Simulation summary

Formula & Symmetry & Theory & Volume of the conventional unit cell (Z = 2) [Å³] & Volume per atom [Å³] \\
\hline
Al2GaP3 & No. 44 & GFN1-xTB (tight binding) & 261.0 & 21.75 \\